[PBEsol] Nb-Cr compound Nb5Cr3 in P4/mmm, No. 123: unit cell volume = 120.9 Å³, number of atoms in the cell = 8
[r²SCAN] lutetium scandium gallium nitride (Lu2Sc3GaN6) in Pm, No. 6: cell volume = 141.9 Å³, number of formula units Z = 1, volume per atom = 11.82 Å³
[vdW-DF-cx] α-hafnium metal: volume of the unit cell (2 atoms) = 43.20 Å³
[GAM] Ti-Ni compound TiNi5 in C2/m, No. 12: volume of the unit cell = 138.8 Å³, number of formula units Z = 2, volume per atom = 11.56 Å³
[BEEF-vdW] Ge3Pb3C2 in R3m, No. 160: volume of the conventional unit cell (hexagonal axes) = 546.2 Å³, number of formula units Z = 3
[PBEsol] YAlN2 in P3m1: cell volume = 56.39 Å³, number of atoms in the cell = 4
[Stillinger-Weber (force field)] CdHg3SeS2Te in Cm, No. 8: unit cell volume = 444.7 Å³, number of formula units Z = 2
[SevenNet-l3i5 (machine-learned potential)] Tl2PdF3Br in Amm2: conventional cell volume (14 atoms) = 336.0 Å³
[PBEsol] nickel ruthenium fluoride (NiRuF6) in P312, No. 149: cell volume = 91.35 Å³, number of formula units Z = 1
[r²SCAN] CaSnGeO5 in C2/c: unit-cell volume (32 atoms) = 411.5 Å³
[PBEsol] Na5InO4 in Pmmn: conventional cell volume = 306.2 Å³, number of atoms in the cell = 20
[PET-OMAD-S (machine-learned potential)] Au2Pb in Fd-3m: cell volume V (Z = 8) = 501.9 Å³
[PBEsol] Rh2Cu4Al9 in P-3m1: unit cell volume = 222.6 Å³, number of atoms in the cell = 15
[BLYP] Ca-Au-Al compound CaAu2Al in P63/mmc, No. 194: unit cell volume = 177.9 Å³, number of formula units Z = 2, volume per atom = 22.24 Å³
[vdW-DF2] cubic boron antimonide: volume of the conventional unit cell (8 atoms) = 156.4 Å³
[optB88-vdW] antiperovskite Sr3PbO in Pm-3m, No. 221: unit cell volume = 137.5 Å³, number of atoms in the cell = 5, volume per atom = 27.50 Å³
[r²SCANh] PbZn16Ti7O32 in C2: unit cell volume (112 atoms) = 1219 Å³
[r²SCAN] K2B12H3I9 in R3, No. 146: volume of the conventional unit cell (hexagonal axes, Z = 3) = 2102 Å³
[r²SCAN] Sr6Mg23 in Fm-3m: unit cell volume = 3304 Å³, number of formula units Z = 4
[r²SCAN] Y2Co in I4/mcm: cell volume = 291.4 Å³, number of formula units Z = 4
[PBEsol] platinum palladium silicide (PtPdSi2) in Pmn21, No. 31: conventional cell volume (Z = 2) = 118.2 Å³, volume per atom = 14.78 Å³
[HSE06+D3(BJ)] HfSnS2Se2 in Cm, No. 8: unit cell volume (12 atoms) = 277.9 Å³
[HSE06] potassium palladium gallium selenide (KPd2GaSe4) in P4/nmm, No. 129: unit-cell volume (16 atoms) = 429.8 Å³
[LDA] indium aluminum antimonide (InAl3Sb4) in P3m1, No. 156: volume of the unit cell = 237.2 Å³, number of formula units Z = 1
[GFN1-xTB (tight binding)] In6GaAlN8 in Pm: conventional cell volume (16 atoms) = 257.8 Å³, volume per atom = 16.11 Å³
[PBE] La-Sm compound LaSm in R-3m, No. 166: unit cell volume (hexagonal axes) = 223.1 Å³, number of atoms in the cell = 6, volume per atom = 37.19 Å³
[LDA] YAu3P in I4mm: cell volume = 187.3 Å³, number of atoms in the cell = 10
[PBEsol] mercury tin selenide (HgSnSe) in P3m1, No. 156: volume of the conventional unit cell = 79.01 Å³, number of formula units Z = 1
[HSE06] BN in F-43m: unit cell volume = 46.48 Å³, number of formula units Z = 4, volume per atom = 5.810 Å³
[MS-B86bl] Ge2BiSbSe5 in Cm, No. 8: volume of the unit cell (18 atoms) = 487.7 Å³
[PBEsol] LiRuGa2 in Fm-3m: volume of the conventional unit cell = 213.9 Å³, number of formula units Z = 4, volume per atom = 13.37 Å³
[PBEsol] Na2TiMoO6 in R3: conventional cell volume (hexagonal axes, Z = 3) = 338.0 Å³, volume per atom = 11.27 Å³